HSE06 gives GaAl3S2Se4 (space group #8) (remark: doubtful: it includes the strain energy of another functional's geometry) an energy relative to the composition-weighted average of Ga2SSe2 and Al2SSe2 in their I41md forms of 1.281 meV per atom.